Computed values

DFT (r2SCAN) run on orthorhombic NiVP (Pnma), dilute Se solute (remark: it replaces P; with a chemical potential of -1.81 eV for the replaced atom) finished: impurity solution energy relative to its pure element = 0.06 eV
DFT (r2SCAN) run on NiSi on H-terminated diamond(111) finished: specific interface energy γi = 1.30 J m⁻²
DFT (r2SCAN) run on monoclinic Sm₂SCl₄ (C2/c), at a temperature of 300 K finished: cubic anharmonic force as a percentage of the harmonic force at classical thermal displacements = 18, four-phonon scattering as a percentage of all scattering of heat-carrying phonons = 14, coherence contribution to lattice thermal conductivity in percent = 18
PET-OMat-S (machine-learned potential) run on tetragonal Cu₃Co₄Ti (I4/mmm), pressure: 9 GPa finished: average volume per atom = 11.1 Å³/atom
r²SCAN+U run on monoclinic V₂CuCaO₇ (P2/c) finished: E_above_hull = 4 meV/atom, calculated density = 3.48 g cm⁻³
DFT (r2SCAN) run on YPt2Ga (P63/mmc) finished: mean net atomic charge of Y from Bader analysis = 1.83 e, mean net atomic charge of Pt from Bader analysis = -1.20 e, mean net atomic charge of Ga from Bader analysis = 0.57 e
r²SCAN+rVV10 run on monoclinic CuKAsCl₆ (C2) finished: net magnetic moment μ = 0.00 Bohr magnetons per atom
HISS run on tetragonal GaPt₂TiSr (I4̄m2), -1.5% biaxial strain in (001), no Poisson relaxation finished: near-Fermi-level density of states (DOS, window half-width ≈ 0.2 eV) = 0.675 states/eV per atom, elastic strain energy = 6.801 meV/atom, average in-plane normal stress (+ tensile, − compressive) = -3.644 GPa